Na3AlAs2 in Ibam, holes; r2SCAN + spin-orbit coupling; Seebeck coefficient at 300 K and a carrier concentration of 1e+18 cm⁻³ 674 μV/K; Seebeck coefficient at 300 K and a carrier concentration of 1e+19 cm⁻³ 476 μV/K; Seebeck coefficient at 300 K and a carrier concentration of 1e+20 cm⁻³ 280 μV/K; Seebeck coefficient at 300 K and a carrier concentration of 1e+21 cm⁻³ 101 μV/K
SrAg₂CuF₆ in P2₁/c, No. 14; r²SCAN; single-crystal elastic constant C46 5.9 GPa
Ca₄Pd₃Zn in Pmm2, No. 25; r²SCAN; n(Pd 4d) per atom summed over filled states 9.7; EF-referenced center of mass of the occupied Pd 4d partial DOS -2.79 eV; n(Zn 3d) per atom summed over filled states 10; EF-referenced center of mass of the occupied Zn 3d partial DOS -7.45 eV
germanium nitride in I4̄3d, No. 220; HSE; computed band gap 3.42 eV
C40 vanadium disilicide in P6₄22, No. 181; RPBE; ΔHf -0.45 eV/atom [experiment: formation enthalpy -30 kcal/mol (298 K)]
Sc(NO3)3 in P21/c; r2SCAN+rVV10; single-crystal elastic constant C11 46.6 GPa; single-crystal elastic constant C12 20.9 GPa; single-crystal elastic constant C13 16.8 GPa; single-crystal elastic constant C22 108 GPa; single-crystal elastic constant C23 17.2 GPa; single-crystal elastic constant C33 38.9 GPa
Ba2CrSe4 in Pnma; HSE; computed Eg (direct) 1.07 eV
Ba2Cu3AgO4 in C2/m, -2% uniaxial strain along [010]; r²SCAN; a 11.62 Å; unit cell dimension b 5.561 Å; lattice parameter c 5.898 Å; density 6.278 g cm⁻³; mean nearest-neighbour distance 2.003 Å; shortest Ag nearest-neighbour distance 2.101 Å